{"formula": "V12MnSn3", "sg": "Pmmm", "xc": "r2SCAN meta-GGA", "volume of the unit cell (Z = 1) [Å³]": 233.3}
{"formula": "mercury tin sulfide Hg4SnS5", "sg": "R-3m", "xc": "MACE-MPA-0 (machine-learned potential)", "conventional cell volume (hexagonal axes, Z = 3) [Å³]": 669.3, "volume per atom [Å³]": 22.31}
{"formula": "NaGdGe28Te6Se24", "sg": "Pm", "xc": "r2SCAN meta-GGA", "unit cell volume (60 atoms) [Å³]": 1532}
{"formula": "zinc gallium aluminum oxide ZnGaAlO4", "sg": "Imma", "xc": "r2SCAN meta-GGA", "cell volume V (28 atoms) [Å³]": 276.3}
{"formula": "ordered Cs0.5K0.5AuSe", "sg": "Amm2", "xc": "mBEEF", "cell volume V [Å³]": 436.5, "number of atoms in the cell": 12}
{"formula": "In3AsSe3", "sg": "P3m1", "xc": "HSE06+D3", "volume of the conventional unit cell [Å³]": 184.5, "number of atoms in the cell": 7}
{"formula": "Cs2P4O11", "sg": "P2_12_12", "xc": "HSEsol", "cell volume V [Å³]": 705.2, "number of formula units Z": 2, "volume per atom [Å³]": 20.74}
{"formula": "lithium fluoride Li2F", "sg": "P-3m1", "xc": "DFT (PBE)", "conventional cell volume (Z = 1) [Å³]": 36.75}
{"formula": "zinc tin selenide ZnSnSe", "sg": "P3m1", "xc": "r2SCAN meta-GGA", "unit cell volume (Z = 1) [Å³]": 67.41}
{"formula": "Mg2ZnCd2O5", "sg": "Cm", "xc": "DFT-LDA", "conventional cell volume [Å³]": 262.7, "number of atoms in the cell": 20}
{"formula": "copper cadmium aluminum sulfide CuCd2AlS4", "sg": "I-4", "xc": "rev-vdW-DF2", "conventional cell volume [Å³]": 353.4, "number of formula units Z": 2}
{"formula": "intermetallic Rh3AgGa2", "sg": "P4/mmm", "xc": "HSE06 hybrid DFT", "cell volume (6 atoms) [Å³]": 85.41}
{"formula": "potassium monoferrite (KFeO2)", "sg": "Fdd2", "xc": "r2SCAN meta-GGA", "volume of the unit cell (96 atoms) [Å³]": 1507}
{"formula": "cadmium indium selenide (CdIn2Se4)", "sg": "I-4m2", "xc": "DFT (PBE)", "unit cell volume (14 atoms) [Å³]": 365.5, "volume per atom [Å³]": 26.11}
{"formula": "MgCdY6Al4", "sg": "P4/mmm", "xc": "MACE-MPA-0 (machine-learned potential)", "volume of the unit cell [Å³]": 297.7, "number of formula units Z": 1, "volume per atom [Å³]": 24.81}
{"formula": "gallium(III) antimonide (GaSb)", "sg": "R-3m", "xc": "DFT-LDA", "unit cell volume (hexagonal axes) [Å³]": 334.6, "number of formula units Z": 6}
{"formula": "CoAl2O4", "sg": "Fd-3m", "xc": "r2SCAN+U", "cell volume V [Å³]": 533.1, "number of formula units Z": 8}
{"formula": "platinum nickel palladium selenide Pt2NiPdSe8", "sg": "P-1", "xc": "rVV10", "unit-cell volume (Z = 1) [Å³]": 250.7}
{"formula": "rubidium lithium uranium selenide RbLiU2Se5", "sg": "I4/mcm", "xc": "r2SCAN+rVV10", "unit cell volume [Å³]": 928.4, "number of formula units Z": 4}
{"formula": "In2AlPBi2", "sg": "I-4m2", "xc": "SevenNet-l3i5 (machine-learned potential)", "unit cell volume [Å³]": 401.2, "number of formula units Z": 2}
{"formula": "Cd2Si2PSb3", "sg": "C2", "xc": "DFT (PBEsol)", "unit cell volume [Å³]": 435.9, "number of formula units Z": 2, "volume per atom [Å³]": 27.24}
{"formula": "francium sodium gallium fluoride Fr2NaGaF6", "sg": "Fm-3m", "xc": "DFT (PBEsol)", "conventional cell volume [Å³]": 678.3, "number of formula units Z": 4}
{"formula": "ThRu2B2", "sg": "Fddd", "xc": "DFT (PBEsol)", "cell volume V (40 atoms) [Å³]": 581.9, "volume per atom [Å³]": 14.55}
{"formula": "Sc2Se2S", "sg": "Fddd", "xc": "r2SCAN meta-GGA", "volume of the conventional unit cell [Å³]": 1857, "number of atoms in the cell": 80}
{"formula": "intermetallic LiSrBi", "sg": "P4/nmm", "xc": "AM05", "volume of the unit cell (6 atoms) [Å³]": 174.3}
{"formula": "tin fluoride SnF3", "sg": "C2/c", "xc": "r2SCAN meta-GGA", "unit-cell volume [Å³]": 503.7, "number of formula units Z": 8, "volume per atom [Å³]": 15.74}
{"formula": "intermetallic Ru2NiAl3", "sg": "P4/mmm", "xc": "r2SCAN meta-GGA", "unit cell volume (Z = 1) [Å³]": 76.95, "volume per atom [Å³]": 12.82}
{"formula": "intermetallic Ti2Cd3Al", "sg": "Cmcm", "xc": "r2SCAN meta-GGA", "cell volume V (24 atoms) [Å³]": 454.8}
{"formula": "intermetallic BaGa4", "sg": "I4/mmm", "xc": "optB86b-vdW", "volume of the unit cell (Z = 2) [Å³]": 224.9}
{"formula": "SnSiO4", "sg": "P63", "xc": "DFT (PBEsol)", "cell volume (12 atoms) [Å³]": 230.8}
{"formula": "strontium silver antimonide SrAg6Sb2", "sg": "P4/mmm", "xc": "r2SCAN meta-GGA", "volume of the unit cell [Å³]": 203.3, "number of formula units Z": 1}
{"formula": "intermetallic NiSn2", "sg": "Cmce", "xc": "r2SCAN meta-GGA", "cell volume [Å³]": 467.3, "number of atoms in the cell": 24}